{"formula": "sodium hydroxide", "sg": "P213", "xc": "DFT (PBE)", "conventional cell volume (Z = 4) [Å³]": 151.4}
{"formula": "NaLiTeO4", "sg": "Pmc21", "xc": "DFT (r2SCAN)", "unit-cell volume (14 atoms) [Å³]": 163.7, "volume per atom [Å³]": 11.69}
{"formula": "SnGeSi10", "sg": "P1", "xc": "DFT (PBEsol)", "volume of the unit cell [Å³]": 255.3, "number of formula units Z": 1, "volume per atom [Å³]": 21.28}
{"formula": "ZrTiN2", "sg": "R-3m", "xc": "DFT (PBEsol)", "unit cell volume (hexagonal axes, 12 atoms) [Å³]": 126.6}
{"formula": "Sr2ZrPdO6", "sg": "Fm-3m", "xc": "OFR2", "cell volume V [Å³]": 516.6, "number of atoms in the cell": 40}
{"formula": "LaYPdAu", "sg": "F-43m", "xc": "DFT (r2SCAN)", "unit-cell volume [Å³]": 386.4, "number of formula units Z": 4, "volume per atom [Å³]": 24.15}
{"formula": "MgCd3S2Te2", "sg": "Amm2", "xc": "r2SCAN+D4", "cell volume [Å³]": 465.5, "number of formula units Z": 2, "volume per atom [Å³]": 29.10}
{"formula": "Hg2CdI4", "sg": "I-42m", "xc": "r2SCAN+rVV10", "unit-cell volume [Å³]": 628.0, "number of formula units Z": 2}
{"formula": "RbPN2", "sg": "R-3m", "xc": "DFT (PBE)", "cell volume (hexagonal axes, Z = 3) [Å³]": 140.8}
{"formula": "SrMg2Ga2N4", "sg": "P4/m", "xc": "DFT (r2SCAN)", "unit cell volume (Z = 2) [Å³]": 230.4, "volume per atom [Å³]": 12.80}
{"formula": "Pb2GeSeTe2", "sg": "Imm2", "xc": "hybrid DFT (HSE06)", "volume of the unit cell (Z = 2) [Å³]": 368.4}
{"formula": "BaSrTiSe4", "sg": "P21/m", "xc": "DFT (r2SCAN)", "cell volume V [Å³]": 429.4, "number of formula units Z": 2}
{"formula": "TlBiS2", "sg": "R-3m", "xc": "DFT (r2SCAN)", "unit cell volume (hexagonal axes) [Å³]": 328.4, "number of formula units Z": 3}
{"formula": "In2GaBAs4", "sg": "Pm", "xc": "SevenNet-0 (machine-learned potential)", "unit-cell volume [Å³]": 186.5, "number of formula units Z": 1}
{"formula": "La2Pt4Al3Ge", "sg": "P-4m2", "xc": "DFT (r2SCAN)", "volume of the conventional unit cell (Z = 1) [Å³]": 194.7, "volume per atom [Å³]": 19.47}
{"formula": "AuCu2VSe4", "sg": "P-42m", "xc": "HISS+SOC", "unit cell volume (Z = 1) [Å³]": 192.8}
{"formula": "Ta7Ag", "sg": "Im-3m", "xc": "DFT (r2SCAN)", "unit cell volume [Å³]": 285.3, "number of formula units Z": 2}
{"formula": "aluminum antimonate", "sg": "Cmcm", "xc": "DFT (PBEsol)", "cell volume (24 atoms) [Å³]": 277.3}
{"formula": "rutile chromium dioxide", "xc": "PET-OMat-S (machine-learned potential)", "unit cell volume [Å³]": 59.93, "number of atoms in the cell": 6}
{"formula": "Fe2CoNi", "sg": "P-6m2", "xc": "DFT (PBEsol)", "unit cell volume (Z = 1) [Å³]": 42.29}
{"formula": "PdCdF6", "sg": "R-3", "xc": "PET-OMAD-S (machine-learned potential)", "unit cell volume (hexagonal axes, Z = 3) [Å³]": 328.7, "volume per atom [Å³]": 13.70}
{"formula": "MoPd4Au", "sg": "Pmmm", "xc": "DFT (r2SCAN)", "unit cell volume (Z = 1) [Å³]": 91.68}
{"formula": "Mo2SSe2Te", "sg": "Cm", "xc": "rVV10", "volume of the conventional unit cell [Å³]": 265.7, "number of formula units Z": 2}
{"formula": "bismuth oxytelluride", "sg": "I4/mmm", "xc": "DFT (r2SCAN)", "unit cell volume (10 atoms) [Å³]": 203.8}
{"formula": "Sn2CuO3", "sg": "P4/nmm", "xc": "DFT (LDA)", "unit-cell volume [Å³]": 189.1, "number of formula units Z": 2}
{"formula": "MgZn2S2Se", "sg": "I-4m2", "xc": "PET-MAD-S 1.6 (machine-learned potential)", "conventional cell volume [Å³]": 259.5, "number of atoms in the cell": 12, "volume per atom [Å³]": 21.62}
{"formula": "Nb3TaCo4", "sg": "P4/mmm", "xc": "DFT (r2SCAN)", "cell volume [Å³]": 116.7, "number of formula units Z": 1}
{"formula": "Be2Si2PSb3", "sg": "C2", "xc": "DFT (PBEsol)", "cell volume [Å³]": 351.2, "number of formula units Z": 2}
{"formula": "CrMnAs", "sg": "P4/nmm", "xc": "DFT (r2SCAN)", "unit cell volume (Z = 2) [Å³]": 93.60}
{"formula": "Ga2SbS2", "sg": "P3", "xc": "r2SCAN+D4", "volume of the unit cell (Z = 12) [Å³]": 1545, "volume per atom [Å³]": 25.75}
{"formula": "Hf4ZrPd", "sg": "P4/mmm", "xc": "DFT (r2SCAN)", "unit cell volume [Å³]": 126.2, "number of atoms in the cell": 6}
{"formula": "Fe3CoNi2", "sg": "P4/mmm", "xc": "DFT (PBE)", "conventional cell volume (6 atoms) [Å³]": 67.83}